DFT results

IrSe<sub>2</sub> (iridium selenide) (Pa-3, cubic) by DFT (r2SCAN) -> conventional cell volume (Z = 4) 221.6 Å³
La6CoIr (R-3) by DFT (r2SCAN) -> volume of the conventional unit cell (hexagonal axes, Z = 3) 822.0 Å³
HfZrWNb<sub>2</sub>N<sub>5</sub> (Imm2, orthorhombic) by DFT (PBE) -> conventional cell volume (20 atoms) 223.1 Å³
Na3Ag3As2 (R-3m) by AM05 -> unit cell volume (hexagonal axes) 555.4 Å³, number of formula units Z 3
intermetallic MgCo<sub>2</sub>Pb (P4/mmm, tetragonal) by DFT (PBEsol) -> conventional cell volume 58.07 Å³, number of atoms in the cell 4
diamond cubic Si by DFT (r2SCAN) -> volume of the unit cell 161.0 Å³, number of atoms in the cell 8
intermetallic NbTaW<sub>4</sub> (Cmmm, orthorhombic) by LAK -> cell volume V 204.1 Å³, number of formula units Z 2
intermetallic Cr<sub>2</sub>Ir<sub>3</sub> (I4/mmm, tetragonal) by SevenNet-l3i5 (machine-learned potential) -> cell volume V 134.8 Å³, number of formula units Z 2